Simulation summary

Compound, Space group, Method, Remark, Magnetic moment per formula unit [μB]
MnCoB2, P2_1/m, SCAN, other calculations of this phase find no net moment, 2.30
FeCrBr6, Fdd2, r2SCAN+rVV10, -, 2.0
NaCa3Cu2O6, Cm, r2SCAN+rVV10, -, 0.00
PtFe, R-3m, r²SCAN, not the ground state, 0.00